First-principles data

Q: What does r2SCAN+rVV10 give for an In4Te(312) slab (I4/m) (remark: perhaps lowered by a distortion)?
A: The surface energy per unit area is 0.33 J/m2.

Q: What does r2SCAN+rVV10 give for Tl2Sc2TeS6 (C2/m) (at 300 K)?
A: The lattice contribution to the thermal conductivity is 1.2 W/m·K, the lattice thermal conductivity κl in the absence of isotopic disorder is 1.2 W/m·K, the lattice thermal conductivity including grain-boundary scattering (100 nm grains) is 1.0 W/m·K, the lattice thermal diffusivity αL is 0.78 mm²/s, the ρc_v is 1.53 MJ/(m³ K) and the mode-heat-capacity-weighted average anharmonic linewidth as a percentage of frequency is 3.4.

Task: estimate the DFT (r2SCAN) result for AlRuCrTi (F-43m).
Answer: pressure coefficient of the band gap dE_g/dP -7.0 meV/GPa, computed slope of Eg versus the natural logarithm of volume 1.24 eV, computed hydrostatic deformation potential of the lowest direct gap (dE/d ln V) -1.80 eV, fractional change in magnetic moment per fractional change in volume 0.85 and B 177 GPa

Q: What does hybrid DFT (HSE06) give for NiSbO4 (Imma)?
A: The maximum magnitude of the atomic-sphere moment μ(Ni) is 0.90 μ_B.

Task: estimate the r2SCAN+U result for Ni9O10 (P-1).
Answer: centroid of the Ni-projected phonon DOS 244 1/cm and centroid of the O-projected phonon DOS 430 1/cm

Q: What does HSE06 + SOC give for electrons in Ca2LaAgSe4 (P2/m)?
A: The 600 K Seebeck coefficient when doped to 1e+18 carriers per cubic centimeter is -565 μV K⁻¹, the 600 K Seebeck coefficient when doped to 1e+19 carriers per cubic centimeter is -368 μV K⁻¹, the 600 K Seebeck coefficient when doped to 1e+20 carriers per cubic centimeter is -178 μV K⁻¹ and the 600 K Seebeck coefficient when doped to 1e+21 carriers per cubic centimeter is -34 μV K⁻¹.

Task: estimate the r2SCAN+rVV10 result for NbBaTlS4 (Pnma).
Answer: EFG tensor eigenvalue Vzz for Tl -3.61 ×10²¹ V/m², electric field gradient asymmetry η at the thallium nucleus 0.34, EFG tensor eigenvalue Vzz for Ba 7.44 ×10²¹ V/m², electric field gradient asymmetry η at the barium nucleus 1, magnitude of CQ(Ba) 42.5 MHz and highest nuclear quadrupole resonance frequency of barium 24.5 MHz

Task: estimate the DFT (r2SCAN) result for Sr3CaRhO6 (R-3c).
Answer: net spin moment 0.09 μ_B/atom

Task: estimate the DFT (r2SCAN) result for SrLa3Al8 (R3m).
Answer: intraband plasma frequency 3.30 eV, Fermi velocity vF (rms) 3.80 ×10⁵ m/s, ρλ 18.4 ×10⁻¹⁶ Ω m², min. plasma freq. 3.18 eV, plasma frequency along the direction where it is highest 3.36 eV and electrical resistivity times electron mean free path (ρ·λ) for transport along the best axis 17.4 ×10⁻¹⁶ Ω m²

Q: What does DFT (r2SCAN) give for Hf2IrPdSi2 (P21/m)?
A: The volume per atom is 15.9 Å³ per atom.

Q: What does DFT (r2SCAN) give for CaAuSi (C2/m)?
A: The real permittivity ε′ at 633 nm is 3.0 and the imaginary relative permittivity (2nk) at 633 nm is 15.

Task: estimate the r2SCAN+rVV10 result for amorphous Si88Al12 oxynitride with 69% N (remark: a learned potential made the glass).
Answer: density ρ 2.957 g/cm³, Young's modulus 211.362 GPa, mean number of nearest neighbours around a cation 4.053, average nearest-neighbor bond length 1.730 Å and energy of formation ΔEf -1.613 eV atom⁻¹

Task: estimate the DFT (r2SCAN) result for PdNi3Ti2HfAs4 (Pm).
Answer: NN Ni–As separation 2.32 Å, NN Pd–As separation 2.46 Å, NN Ti–As separation 2.49 Å and NN Hf–As separation 2.69 Å

Task: estimate the DFT (r2SCAN) result for NiCeB4 (I4/mmm).
Answer: EFG tensor eigenvalue Vzz for Ni -1.69 ×10²¹ V/m², electric field gradient asymmetry η at the nickel nucleus 0.27, magnitude of CQ(Ni) 6.63 MHz and highest nuclear quadrupole resonance frequency of nickel 3.35 MHz

Task: estimate the r2SCAN+rVV10 result for InRbTe (Cmcm).
Answer: reflection dip wavelength λ_dip 610 nm and minimum reflectance of the dip 19 %

Task: estimate the DFT (r2SCAN) result for YP5O14 (C2/c).
Answer: C46 6.4 GPa

Task: estimate the mBEEF result for In3Sc4N7 (I4/mmm) (under 12 GPa).
Answer: hole conductivity effective mass (directional harmonic mean) 0.490 m₀ and median optical excitation energy 5.901 eV

Task: estimate the r2SCAN+U result for In2Co3O8 (C2/m).
Answer: incompressibility 200 GPa

Q: What does rVV10 give for Pt2HfSe5Te (P3m1)?
A: The average DOS within approximately ±0.2 eV of the Fermi level is 0.176 states/eV per atom.

Task: estimate the DFT (r2SCAN) result for AlSiSrOxNy glass (Al:Si:Sr = 49:40:11, O:N = 94:6) (remark: a learned potential made the glass).
Answer: per-atom formation energy -2.946 eV atom⁻¹

Task: estimate the DFT (r2SCAN) result for MnW2TaB4 (Pmm2).
Answer: ρ × λ (worst axis) 15.5 ×10⁻¹⁶ Ω m² and current spin polarization -5 %

Q: What does DFT (r2SCAN) give for Cu2GeS3 (Cmc21)?
A: The VBM-referenced center of mass of the occupied S 3p partial DOS is -4.47 eV.

Q: What does DFT (r2SCAN) give for a neutral tin vacancy in Sn2Mo (P6222) (6f position, fractional coordinates 0.5, 0, 0.4, Sn-rich chemical potential)?
A: The defect formation energy is 2.56 eV.

Task: estimate the r2SCAN + SOC result for p-type transport in LaI3 (Cmcm).
Answer: 900 K Seebeck coefficient when doped to 1e+18 carriers per cubic centimeter 612 μV K⁻¹, 900 K Seebeck coefficient when doped to 1e+19 carriers per cubic centimeter 415 μV K⁻¹, 900 K Seebeck coefficient when doped to 1e+20 carriers per cubic centimeter 226 μV K⁻¹ and 900 K Seebeck coefficient when doped to 1e+21 carriers per cubic centimeter 85 μV K⁻¹

Task: estimate the r2SCAN+rVV10 result for GdBr3·6H2O (P2/c).
Answer: formation energy -1.31 eV atom⁻¹

Task: estimate the DFT-PBEsol result for Rh3ZnGa2 (P4/mmm).
Answer: lowest q = 0 optical phonon frequency ν_opt (minus sign if imaginary) 92.60 1/cm

Task: estimate the r2SCAN+rVV10 shifted to the HSE06 gap result for PaKRbBr6 (P-31c).
Answer: real part of the refractive index at 589 nm with the electric field perpendicular to c 1.67 and refractive index at 589 nm for light polarized along c 1.66

Task: estimate the DFT (r2SCAN) result for Ag3Sb4S8 (C2/m).
Answer: Fermi-level density of states g(EF) in the presence of SOC 0.43 per eV per atom

Task: estimate the DFT (r2SCAN) result for Mg on Si's site next to interstitial F in α-quartz SiO2 (P3221) (remark: Mg_Si–F_i(-3) may not be converged; Mg_Si–F_i can rearrange into a lower defect; F_i can rearrange into a lower defect).
Answer: pairing energy (positive = bound) for Mg_Si^-2 + F_i^-1 -> (Mg_Si-F_i)^-3 -1.26 eV

Q: What does hybrid DFT (HSE06) give for CdCa2AsP (Cmc21)?
A: The computed bandgap is 1.85 eV.

Q: What does r2SCAN+U+rVV10 give for TlNiVBr6 (C2)?
A: The NN V–Br separation is 2.52 Å, the NN Ni–Br separation is 2.55 Å and the NN Tl–Br separation is 3.22 Å.

Task: estimate the DFT (r2SCAN) result for a neutral arsenic vacancy in CdAs (Pbca) (As-rich regime).
Answer: energy of formation with atoms fixed at their unrelaxed positions 2.46 eV